First-principles data

Pd3Pt (P6_3/mmc) by PET-OMat-S (machine-learned potential) -> unit cell volume 123.1 Å³, number of atoms in the cell 8
BaCaF4 (P4/mmm) by DFT-r2SCAN -> unit cell volume (6 atoms) 98.88 Å³, volume per atom 16.48 Å³
Al2NP (R3m) by revPBE -> unit cell volume (hexagonal axes, 12 atoms) 184.5 Å³, volume per atom 15.37 Å³
Rb3TaTeSePo2 (Cm) by DFT-PBEsol -> unit cell volume 662.1 Å³, number of formula units Z 2
PbBe3S3Se (Pmm2) by DFT-PBEsol -> unit cell volume 148.7 Å³, number of formula units Z 1
MoCo2 (Fd-3m) by DFT (LDA) (remark: doubtful) -> unit cell volume 271.6 Å³, number of atoms in the cell 24
Ga2AlAs3 (P-3m1) by DFT-PBEsol -> unit cell volume (Z = 1) 111.0 Å³
CaAuLi (Imm2) by DFT-PBEsol -> unit cell volume (Z = 4) 255.6 Å³